When TaTiRu₂ [Pccm, No. 49] (2/2 SL) is calculated with PET-MAD-S 1.6 (machine-learned potential), the Voigt–Reuss–Hill shear modulus is 86.59 GPa, the aggregate Young's modulus Y (VRH) is 221.8 GPa, the Voigt-Reuss-Hill Poisson ratio ν_VRH is 0.281, the longitudinal acoustic velocity (polycrystalline average) is 4.947 km/s, the vt (polycrystal) is 2.731 km/s and the Debye temperature derived from elastic moduli is 364.1 K.
When CoPt₃ [P4/mmm, No. 123] is calculated with EAM (force field), the Voigt–Reuss–Hill shear modulus is 71.22 GPa, the aggregate Young's modulus Y (VRH) is 196.0 GPa, the elastic stiffness c11 is 383.2 GPa, the elastic stiffness c12 is 201.7 GPa, the elastic stiffness c13 is 231.2 GPa and the elastic stiffness c33 is 292.4 GPa.
We ran r2SCAN on Ga4SbAs3 [P63mc] and found that its Voigt–Reuss–Hill shear modulus is 42.80 GPa, its aggregate Young's modulus Y (VRH) is 105.8 GPa, its elastic stiffness c11 is 128.5 GPa, its elastic stiffness c12 is 42.06 GPa and its elastic stiffness c13 is 26.55 GPa.
When CdHg3Se3Te [R3m] is calculated with Stillinger-Weber (force field), the Voigt–Reuss–Hill shear modulus is 19.70 GPa, the aggregate Young's modulus Y (VRH) is 52.17 GPa, the elastic stiffness c11 is 77.88 GPa, the elastic stiffness c12 is 36.12 GPa, the elastic stiffness c13 is 33.80 GPa and the elastic stiffness c33 is 81.30 GPa.